DFT results

- paraelectric antimony sulfide iodide: PET-MAD-S 1.6+D3(BJ) (machine-learned potential) unit cell volume 359.9 Å³, number of formula units Z 4
- AlGaN2 (R3m): DFT (r2SCAN) unit cell volume (hexagonal axes, 24 atoms) 261.6 Å³
- Li2CdGeO4 (Pmn21): HSEsol unit cell volume (16 atoms) 181.8 Å³
- In4AlAs5 (Cm): PET-OMat-S (machine-learned potential) unit cell volume 567.2 Å³, number of formula units Z 2
- N2TaW (Cmc2_1): HSEsol unit cell volume (Z = 4) 162.9 Å³, volume per atom 10.18 Å³
- Cs2INa (R-3m): DFT (r2SCAN) unit cell volume (hexagonal axes) 853.6 Å³, number of formula units Z 3
- Bi4F3N3 (C2/m): DFT (PBEsol) unit cell volume (Z = 2) 333.4 Å³, volume per atom 16.67 Å³
- MoO9RuW (P4mm): PET-OMat-S (machine-learned potential) unit cell volume (12 atoms) 165.9 Å³, volume per atom 13.83 Å³
- Bi2Sc3 (R-3m): DFT (PBEsol) unit cell volume (hexagonal axes, 30 atoms) 782.3 Å³, volume per atom 26.08 Å³
- CLa (I-43m): SOGGA unit cell volume (Z = 8) 450.6 Å³
- CsNO2 (Cm): DFT (r2SCAN) unit cell volume (8 atoms) 191.6 Å³
- MnBr3 (manganese(III) bromide) (P-31m): r²SCAN+rVV10 unit cell volume (8 atoms) 216.0 Å³, volume per atom 27.00 Å³